Calculated properties

| compound | symmetry | functional | energy offset ΔE to the next same-spin valence band [eV] |
|---|---|---|---|
| orthorhombic CrTaO4 | #65 | r2SCAN+U | 0.79 |